According to r2SCAN, Ga2ZnIr2NiZr3 (Amm2, #38) has a quadrupole coupling size (Zn) of 5.82 MHz, a highest NQR line (Zn) of 1.70 MHz, a field gradient Vzz (Ga) of 2.79 ×10²¹ V/m², a field gradient's asymmetry (Ga) of 0.74, a quadrupole coupling size (Ga) of 11.5 MHz and a highest NQR line (Ga) of 6.26 MHz.
According to r²SCAN+rVV10, NpBi3K3S8 (R-3m, #166) has a quadrupole coupling size (Bi) of 58.1 MHz and a highest NQR line (Bi) of 8.89 MHz.
According to r2SCAN, Rh3MgSc4 (P4/mmm, #123) has a quadrupole coupling size (Mg) of 0.767 MHz and a highest NQR line (Mg) of 0.230 MHz.
According to r2SCAN, CoTiB (Pnma, #62) has a quadrupole coupling size (Co) of 28.1 MHz, a highest NQR line (Co) of 5.58 MHz, a field gradient Vzz (B) of 0.24 ×10²¹ V/m², a field gradient's asymmetry (B) of 0.33, a quadrupole coupling size (B) of 0.238 MHz and a highest NQR line (B) of 0.121 MHz.
At the r2SCAN level, Sr2RuZnN (P4/mmm) shows a quadrupole coupling size (Ru) of 221 MHz, a highest NQR line (Ru) of 66.2 MHz, a field gradient Vzz (Zn) of -2.78 ×10²¹ V/m², a field gradient's asymmetry (Zn) of 0.00, a quadrupole coupling size (Zn) of 8.19 MHz and a highest NQR line (Zn) of 2.46 MHz.
According to r2SCAN, Zn2Cu2Ni3 (C2/m, #12) has a quadrupole coupling size (Zn) of 4.49 MHz and a highest NQR line (Zn) of 1.22 MHz.
At the r2SCAN level, LaRuGe2Si (I4mm) shows a quadrupole coupling size (Ru) of 20.0 MHz, a highest NQR line (Ru) of 6.00 MHz, a field gradient Vzz (Ge) of 17.8 ×10²¹ V/m², a field gradient's asymmetry (Ge) of 0.13, a quadrupole coupling size (Ge) of 84.4 MHz and a highest NQR line (Ge) of 14.0 MHz.
At the r2SCAN level, Sn3NiMg (C2/m, #12) shows a quadrupole coupling size (Ni) of 3.19 MHz and a highest NQR line (Ni) of 1.60 MHz.
According to r2SCAN, Zr2Pt2GaSb (I-42d) has a quadrupole coupling size (Ga) of 2.61 MHz, a highest NQR line (Ga) of 1.31 MHz, a field gradient Vzz (Sb) of 1.61 ×10²¹ V/m², a field gradient's asymmetry (Sb) of 0.00, a quadrupole coupling size (Sb) of 21.1 MHz and a highest NQR line (Sb) of 6.33 MHz.
At the r2SCAN level, ZnRh4La2Sb3 (P-4m2, #115) shows a quadrupole coupling size (Zn) of 7.49 MHz and a highest NQR line (Zn) of 2.25 MHz.
At the r²SCAN+rVV10 level, URb2O2S2 (C2/m, #12) shows a quadrupole coupling size (S) of 8.28 MHz and a highest NQR line (S) of 4.15 MHz.
At the r2SCAN level, Sn4GaPt3Sr2 (P-4m2, #115) shows a quadrupole coupling size (Ga) of 27.8 MHz and a highest NQR line (Ga) of 13.9 MHz.